Calculated properties

| Formula | Symmetry | Functional | Remark | Result |
|---|---|---|---|---|
| hexagonal CdS | P63mc | r2SCAN+rVV10 and r2SCAN | signs depend on the cell's orientation | piezoelectric strain coefficient (d15) -14.9 pC/N; piezoelectric strain coefficient (d31) -4.5 pC/N; piezoelectric strain coefficient (d33) 9.0 pC/N |
| monoclinic ordered Cd0.5Zn0.5S | Cm | r²SCAN | signs depend on the cell's orientation | piezoelectric strain coefficient (d11) 3.9 pC/N; piezoelectric strain coefficient (d12) -1.1 pC/N; piezoelectric strain coefficient (d13) -2.5 pC/N; piezoelectric strain coefficient (d15) 2.5 pC/N; piezoelectric strain coefficient (d24) -7.2 pC/N; piezoelectric strain coefficient (d26) -2.2 pC/N |
| monoclinic GePN3 | P21 | r²SCAN | signs depend on the cell's orientation | piezoelectric strain coefficient (d14) 0.9 pC/N; piezoelectric strain coefficient (d16) -0.3 pC/N; piezoelectric strain coefficient (d21) -1.2 pC/N; piezoelectric strain coefficient (d22) -0.3 pC/N; piezoelectric strain coefficient (d23) 1.2 pC/N; piezoelectric strain coefficient (d25) -0.4 pC/N |
| tetragonal MgGeN2 | I-42d | r²SCAN | signs depend on the cell's orientation | piezoelectric strain coefficient (d14) 3.3 pC/N; piezoelectric strain coefficient (d36) 8.1 pC/N |
| rhombohedral ZnNiFe4O8 | R3m | r2SCAN+U and HSE06 | signs depend on the cell's orientation | piezoelectric strain coefficient (d15) -0.6 pC/N; piezoelectric strain coefficient (d22) 0.8 pC/N; piezoelectric strain coefficient (d31) -0.4 pC/N; piezoelectric strain coefficient (d33) 1.1 pC/N |
| tetragonal Na6PbO5 | I4mm | r²SCAN | signs depend on the cell's orientation | piezoelectric strain coefficient (d15) -0.4 pC/N; piezoelectric strain coefficient (d31) 1.0 pC/N; piezoelectric strain coefficient (d33) -5.4 pC/N |
| triclinic BaAg2GeSeS3 | P1 | r2SCAN+rVV10 and r2SCAN | signs depend on the cell's orientation | piezoelectric strain coefficient (d21) 2.5 pC/N; piezoelectric strain coefficient (d22) -3.1 pC/N; piezoelectric strain coefficient (d23) 0.1 pC/N; piezoelectric strain coefficient (d24) 2.6 pC/N; piezoelectric strain coefficient (d25) 1.7 pC/N; piezoelectric strain coefficient (d26) 1.7 pC/N |
| half-Heusler FeTiTe | - | r²SCAN | signs depend on the cell's orientation | piezoelectric strain coefficient (d14) 26.0 pC/N |
| eulytite (Bi4Si3O12) | - | r²SCAN | signs depend on the cell's orientation | piezoelectric strain coefficient (d14) -1.7 pC/N |